Calculated properties

Al2Se5 (space group I4/m, #87); DFT-LDA; ΔHf -0.6 eV/atom
cubic Si (111) with a hexagonal Co (0001) overlayer; r2SCAN+rVV10; closest atomic contact across the interface 2.22 angstrom; interface dipole (ID) 0.309 eV